[DFT (r2SCAN)] AgSn₂ in I4/mcm: real part ε_1 of the complex permittivity for 633 nm light = -27, ε″(633 nm) = 27
[DFT (r2SCAN)] ZrNbMo in Imma: real part ε_1 of the complex permittivity for 633 nm light = -1.4, ε″(633 nm) = 39
[r²SCAN+rVV10] In₅Bi₂ in C2/m: real part ε_1 of the complex permittivity for 633 nm light = -22, ε″(633 nm) = 30
[r²SCAN+rVV10] CaGa₂Sb₂ in P6₃/mmc: real part ε_1 of the complex permittivity for 633 nm light = 23, ε″(633 nm) = 7.3
[DFT (r2SCAN)] CaPd₄ in Imma: real part ε_1 of the complex permittivity for 633 nm light = -4.4, ε″(633 nm) = 18
[DFT (r2SCAN)] Zr₅Ru₄Rh in P4/mmm: real part ε_1 of the complex permittivity for 633 nm light = 1.8, ε″(633 nm) = 19
[DFT (r2SCAN)] Au6Ge2Bi in C2/m: real part ε_1 of the complex permittivity for 633 nm light = -23, ε″(633 nm) = 23
[DFT (r2SCAN)] Hf₃Si in I4/mmm: real part ε_1 of the complex permittivity for 633 nm light = -0.90, ε″(633 nm) = 20
[DFT (r2SCAN)] ZrTi₂O in Cmmm: real part ε_1 of the complex permittivity for 633 nm light = -0.33, ε″(633 nm) = 26
[DFT (r2SCAN)] Cu₄Au₅Zn in P4/mmm: real part ε_1 of the complex permittivity for 633 nm light = -13, ε″(633 nm) = 5.3
[DFT (r2SCAN)] ordered Ta₀.₅Nb₀.₅Au in Pmma: real part ε_1 of the complex permittivity for 633 nm light = -1.6, ε″(633 nm) = 24
[DFT (r2SCAN)] Cu13Ge3WS16 in P-43n: real part ε_1 of the complex permittivity for 633 nm light = 9.7, ε″(633 nm) = 6.5
[DFT (r2SCAN)] Sr₂Au₆AlSi in R3̄m: real part ε_1 of the complex permittivity for 633 nm light = -9.5, ε″(633 nm) = 14
[DFT (r2SCAN)] BaCaSn₃ in Cmcm: real part ε_1 of the complex permittivity for 633 nm light = -0.01, ε″(633 nm) = 14
[DFT (r2SCAN)] ScMgSn in P6₃/mmc: real part ε_1 of the complex permittivity for 633 nm light = 2.8, ε″(633 nm) = 14
[DFT (r2SCAN)] CaNiAs₂ in I4̄m2: real part ε_1 of the complex permittivity for 633 nm light = 4.8, ε″(633 nm) = 12
[DFT (r2SCAN)] Ba₂Ga₃Ge in Fmmm: real part ε_1 of the complex permittivity for 633 nm light = 2.5, ε″(633 nm) = 17
[DFT (r2SCAN)] ZrCrP in I4/mmm: real part ε_1 of the complex permittivity for 633 nm light = 4.7, ε″(633 nm) = 26
[r²SCAN+rVV10] Au4Sn2Bi3 in C2/m: real part ε_1 of the complex permittivity for 633 nm light = -28, ε″(633 nm) = 22
[DFT (r2SCAN)] YRhCu in P6̄m2: real part ε_1 of the complex permittivity for 633 nm light = 1.7, ε″(633 nm) = 26
[DFT (r2SCAN)] BaSc2Sn2O in P4/mmm: real part ε_1 of the complex permittivity for 633 nm light = 5.6, ε″(633 nm) = 12
[DFT (r2SCAN)] Rh₂Zn₅ in Pbam: real part ε_1 of the complex permittivity for 633 nm light = 2.5, ε″(633 nm) = 17
[DFT (r2SCAN)] Co₆Zn₂CN in P4/mmm: real part ε_1 of the complex permittivity for 633 nm light = -1.8, ε″(633 nm) = 18
[DFT (r2SCAN)] Ba₂MgPt₄In₃ in P4̄m2: real part ε_1 of the complex permittivity for 633 nm light = -8.8, ε″(633 nm) = 13
[r²SCAN+rVV10] NiTeS in P3m1: real part ε_1 of the complex permittivity for 633 nm light = -9.6, ε″(633 nm) = 29
[DFT (r2SCAN)] V₈C₃N₂ in C2/m: real part ε_1 of the complex permittivity for 633 nm light = 2.7, ε″(633 nm) = 27
[DFT (r2SCAN)] Sc3Rh4Si4 in Immm: real part ε_1 of the complex permittivity for 633 nm light = 2.9, ε″(633 nm) = 21
[DFT (r2SCAN)] MgTiPt₂Bi₂ in I4̄2d: real part ε_1 of the complex permittivity for 633 nm light = 13, ε″(633 nm) = 20
[DFT (r2SCAN)] Nb₁₄MoAl in P4/mmm: real part ε_1 of the complex permittivity for 633 nm light = -11, ε″(633 nm) = 21
[DFT (r2SCAN)] Sc₃Zr₃IrTe₂ in P6̄2m: real part ε_1 of the complex permittivity for 633 nm light = -0.83, ε″(633 nm) = 16
[DFT (r2SCAN)] UCo3B2 in P6/mmm: real part ε_1 of the complex permittivity for 633 nm light = 2.0, ε″(633 nm) = 27
[DFT (r2SCAN)] V₃Ru in Immm: real part ε_1 of the complex permittivity for 633 nm light = 1.7, ε″(633 nm) = 35